At the r2SCAN meta-GGA level, the rubidium rhenium oxide RbReO4 (I4_1/amd) shows a density of 4.31 g/cm^3, a decomposition energy ΔEd (compound minus competing phases) of 30 meV atom⁻¹ and an atomisation energy per atom of 5.30 eV atom⁻¹. In experiments on RbReO4 (H0_4, I41/a), the density is 4.99 g/cm³.
At the DFT (PBEsol) level, SnSiC2 (P-4m2) shows a density of 5.504 g/cm^3, a mean distance to the closest neighbouring atom of 1.982 angstrom, an average distance from Si to its 4 nearest neighbors of 1.928 angstrom and an average distance from Sn to its 4 nearest neighbors of 2.144 angstrom.
According to r2SCAN meta-GGA, U4Os7Si6 (Im-3m) has a density of 14.65 g/cm^3, a decomposition energy ΔEd (compound minus competing phases) of 15 meV atom⁻¹ and an atomisation energy per atom of 6.88 eV atom⁻¹.
According to r2SCAN meta-GGA, the calcium rhodium palladium phosphide CaRhPdP2 (I-4m2) has a density of 6.45 g/cm^3, a decomposition energy ΔEd (compound minus competing phases) of 60 meV atom⁻¹, an atomisation energy per atom of 4.64 eV atom⁻¹ and a DOS at EF of 0.47 per eV per atom.
According to DFT (PBE), hexagonal antiperovskite Ba3BiN has a density of 6.05 g/cm^3, a decomposition energy ΔEd (compound minus competing phases) of -121 meV atom⁻¹ and an atomisation energy per atom of 3.53 eV atom⁻¹.
At the r2SCAN meta-GGA level, the vanadium oxide V2O5 (I4_1) shows a density of 1.85 g/cm^3, a decomposition energy ΔEd (compound minus competing phases) of 46 meV atom⁻¹ and an atomisation energy per atom of 5.78 eV atom⁻¹. In experiments on V2O5 (Pmmn), the cohesive energy is 5.68 eV per atom (atomization enthalpy at 298 K, from measured heats, thermochemical cycle). In experiments on V2O5 (rhombic, Pmmn), the density is 3.357 g/cm³ (291 K).
According to DFT (PBE), SrAg4Sb2 (R-3m) has a density of 7.56 g/cm^3, a decomposition energy ΔEd (compound minus competing phases) of 12 meV atom⁻¹, an atomisation energy per atom of 2.76 eV atom⁻¹ and a DOS at EF of 0.141 per eV per atom.
At the rev-vdW-DF2 level, ordered K0.5Na0.5H (R-3m) shows a density of 1.49 g/cm^3 and a decomposition energy ΔEd (compound minus competing phases) of 33 meV atom⁻¹.
According to DFT (PBEsol), B20 PtAl has a density of 12.78 g/cm^3, a mean distance to the closest neighbouring atom of 2.596 angstrom, a cell length a of 4.868 angstrom and a Pt-site bond length averaged over the 13 nearest neighbours of 2.791 angstrom. Experimentally, it has a density of 12.8 g/cm³ (X-ray) and a = 4.866 Å (FeSi type).
According to r2SCAN meta-GGA, ThIr2B3 (P6/mmm) has a density of 13.48 g/cm^3, a decomposition energy ΔEd (compound minus competing phases) of 765 meV atom⁻¹, an atomisation energy per atom of 6.45 eV atom⁻¹ and a DOS at EF of 0.53 per eV per atom.
According to r²SCAN+rVV10, Rb2CaCdBr6 (Fm-3m) has a density of 3.91 g/cm^3, a decomposition energy ΔEd (compound minus competing phases) of 47 meV atom⁻¹ and an atomisation energy per atom of 3.20 eV atom⁻¹.
At the r2SCAN meta-GGA level, SrCaSn2S4 (P4mm) shows a density of 4.06 g/cm^3 and an atomisation energy per atom of 4.18 eV atom⁻¹.
At the r2SCAN meta-GGA level, Na3PO4 (I-42m) (spin-restricted) shows a density of 2.69 g/cm^3 and an atomisation energy per atom of 4.57 eV atom⁻¹. As measured, Na3PO4 (P-421c) has a cohesive energy of 3550.7 kJ/mol (298 K).
At the r²SCAN+rVV10 level, the barium iodide BaI2 (P4/nmm) shows a density of 5.01 g/cm^3, a decomposition energy ΔEd (compound minus competing phases) of 65 meV atom⁻¹ and an atomisation energy per atom of 3.74 eV atom⁻¹. In experiments on BaI2 (C23, Pnma), the density is 5.15 g/cm³. In experiments on BaI2 (Pnma), the cohesive energy is 236.3 kcal/mol.
According to r2SCAN meta-GGA, Ce2AuN2Br (P4/nmm) has a density of 7.94 g/cm^3 and an atomisation energy per atom of 5.29 eV atom⁻¹.
According to DFT (PBE), AlBO3 (C2/c) has a density of 3.70 g/cm^3, a decomposition energy ΔEd (compound minus competing phases) of 78 meV atom⁻¹ and an atomisation energy per atom of 6.45 eV atom⁻¹.
According to r2SCAN meta-GGA, the thallium manganese scandium selenide TlMn2ScSe4 (P-3m1) has a density of 5.45 g/cm^3, a decomposition energy ΔEd (compound minus competing phases) of 23 meV atom⁻¹ and an atomisation energy per atom of 4.01 eV atom⁻¹.
At the DFT (PBE) level, MgCrN2 (I-42d) shows a density of 3.67 g/cm^3, a decomposition energy ΔEd (compound minus competing phases) of 41 meV atom⁻¹, an atomisation energy per atom of 4.64 eV atom⁻¹ and a DOS at EF of 0.34 per eV per atom.
According to r2SCAN meta-GGA, BaSrHf2O6 (Pmma) has a density of 7.95 g/cm^3, a decomposition energy ΔEd (compound minus competing phases) of 11 meV atom⁻¹ and an atomisation energy per atom of 7.00 eV atom⁻¹.
At the r²SCAN+rVV10 level, NaMgBi intermetallic (P4/nmm) shows a density of 4.99 g/cm^3 and an atomisation energy per atom of 2.35 eV atom⁻¹.
According to r2SCAN meta-GGA, the titanium nickel silicide TiNi2Si2 (I4/mmm) has a density of 5.78 g/cm^3, an atomisation energy per atom of 5.31 eV atom⁻¹ and a DOS at EF of 0.71 per eV per atom.
According to DFT (PBE), KFeS2 (I-4m2) has a density of 2.92 g/cm^3, a decomposition energy ΔEd (compound minus competing phases) of 115 meV atom⁻¹ and an atomisation energy per atom of 3.72 eV atom⁻¹. In the lab, KFeS2 (C2/c) shows a density of 2.663 g/cm³ (pore-free reference density).
At the r²SCAN+rVV10 level, the cesium potassium yttrium chloride Cs2KYCl6 (Fm-3m) shows a density of 2.97 g/cm^3, a decomposition energy ΔEd (compound minus competing phases) of 12 meV atom⁻¹ and an atomisation energy per atom of 4.01 eV atom⁻¹.
According to r²SCAN+U, Ni3Fe2GeO8 (R3m) has a density of 5.67 g/cm^3 and a decomposition energy ΔEd (compound minus competing phases) of 16 meV atom⁻¹.